- BeIn2Se4 (I-42m), at 600 K: r2SCAN+rVV10 frequency below which heat is carried in 100 nm grains (50%) 42 cm-1, frequency below which heat is carried in 100 nm grains (90%) 78 cm-1
- SrCaAgSi3 (Fmmm): r²SCAN (remark: metallic, and in good metals electrons carry most of the heat) bulk over shear modulus 1.39, longitudinal sound speed 5.73 km/s, transverse sound speed 3.47 km/s, mean sound speed 3.84 km/s, Debye temperature 403 K, minimum lattice thermal conductivity 0.88 W/(m K)
- Zr2In (I4/mmm): HSEsol volume 21.9 Å³ per atom
- Ca2BiCrO6 (P2_1/m), temp. 300 K: r2SCAN+U cubic forces at classical thermal displacements percent of harmonic 16, four phonon percent of heat carrying phonons scattering 13, tunnelling percent of conductivity 15
- PdNiSn4 (P4/mmm): HISS calculated band gap 0.00 eV
- Ti6ON2 (P-31m): PBEsol phonon-limited resistivity at 300 K along the best direction 51.72 μΩ cm, ratio of the highest to the lowest resistivity by direction 1.62, phonon-limited resistivity at 77 K by Ziman's formula 6.12 μΩ cm, rise of the phonon-limited resistivity with temperature at 300 K 0.423 % per K, Drude lifetime of the electrons at 300 K 6.9 fs, plasma energy in PBEsol 3.21 eV
- C5H10N2O8Zn (P-1): r2SCAN+rVV10 mean Bader charge (N) -0.78 e, mean Bader charge (H) 0.58 e, mean Bader charge (Zn) 1.44 e, mean Bader charge (C) 0.88 e, mean Bader charge (O) -1.26 e
- C2H10CeCl3O3 (P-1): r2SCAN+rVV10 electrons per atom (filled shells, Ce 5d) 1.2, band centre from the valence band top (filled shells, Ce 5d) -4.75 eV, electrons per atom (filled shells, Ce 4f) 1.2, band centre from the valence band top (filled shells, Ce 4f) -0.30 eV, electrons per atom (filled shells, H 1s) 0.5, band centre from the valence band top (filled shells, H 1s) -6.74 eV
- HgZn10Tl (I41/amd): PBEsol bulk modulus 76 GPa
- ScGeTe3 (P-31m): r2SCAN+D3(BJ) lowest optical phonon at the zone centre (negative if imaginary) 56.23 cm⁻¹
- C12H16N4NiO4S (C2/c): r2SCAN+rVV10 electrons per atom (filled shells, C 2p) 2.8, band centre from the valence band top (filled shells, C 2p) -5.13 eV, electrons per atom (filled shells, O 2p) 4.9, band centre from the valence band top (filled shells, O 2p) -3.98 eV, electrons per atom (filled shells, S 3p) 1.2, band centre from the valence band top (filled shells, S 3p) -7.20 eV
- ZnSnF4 (C2/c): r²SCAN energy above hull 112 meV/atom, cohesive energy 3.76 eV/atom, density 4.20 g/cm³, formation energy with spin-orbit coupling -2.380 eV/atom
- TlAgTeCl6 (P312): r2SCAN+rVV10 hole mass (in the ab plane) 3.9 m_e, hole mass (along c) 2.1 m_e
- C10H9N3O4 (P-1): r2SCAN+rVV10 calculated band gap 2.41 eV
- C28H29ClCuN3O4 (P1): r2SCAN+rVV10 mean Bader basin volume (N) 11.5 Å³, mean Bader basin volume (H) 6.4 Å³, mean Bader basin volume (Cu) 12.4 Å³, mean Bader basin volume (C) 10.1 Å³, mean Bader basin volume (O) 17.7 Å³, mean Bader basin volume (Cl) 5.5 Å³
- bcc Cr: HSE06 calculated band gap 0.00 eV [experiment: band gap = 0 eV (bcc, a metal, no gap)]
- V4AlC2Sb (P-6m2): r²SCAN states at the Fermi level per eV per atom of its element (V 3d) 0.97, states at the Fermi level per eV per atom of its element (Al 3p) 0.13, states at the Fermi level per eV per atom of its element (C 2p) 0.068, states at the Fermi level per eV per atom of its element (Sb 5s) 0.055, states at the Fermi level per eV per atom of its element (Sb 5p) 0.27
- NiPdPtAl (Pmmm): r²SCAN interband ε2 (0.5 eV) 35, interband ε2 (0.75 eV) 38, interband ε2 (1 eV) 39, interband ε2 (1.25 eV) 35, interband ε2 (1.5 eV) 34, interband ε2 (2 eV) 31
- Ruddlesden-Popper SrSm2Al2O7, temp. 300 K: r²SCAN median free path (heat carriers) 16 nm, median speed (heat carriers) 3.5 km/s, median lifetime (heat carriers) 5.0 ps
- Sc6Pd7Al16 (Fm-3m): r²SCAN mean Bader charge (Sc) 1.35 e, mean Bader charge (Pd) -3.54 e, mean Bader charge (Al) 1.05 e
- Rb4Na2BiSb (P-6m2), 121Sb Mössbauer spectrum: r2SCAN+rVV10 isomer shift against InSb (Sb) 0.98 mm/s, quadrupole coupling (Sb) 0.58 mm/s, field gradient Vzz (Sb) -1.32 ×10²¹ V/m², field gradient's asymmetry (Sb) 0.00
- CdSe (P6_3/m): r2SCAN+rVV10 electrons per atom (filled shells, Cd 4d) 10, band centre from the valence band top (filled shells, Cd 4d) -7.81 eV, electrons per atom (filled shells, Se 4p) 5.2, band centre from the valence band top (filled shells, Se 4p) -1.80 eV
- ScHfMo4 (F-43m), W-for-Mo substitution, 1-in-16 replacement: rev-vdW-DF2 density of states within about 0.4 eV of the Fermi level 0.827 states/eV per atom
- ZrAl4C4 (P-3m1): r²SCAN plasma frequency 1.83 eV, rms Fermi velocity 3.21 ×10⁵ m/s, resistivity times mean free path 60.1 ×10⁻¹⁶ Ω m², lowest plasma frequency 0.38 eV, highest plasma frequency 2.22 eV, resistivity times mean free path along best axis 41.7 ×10⁻¹⁶ Ω m²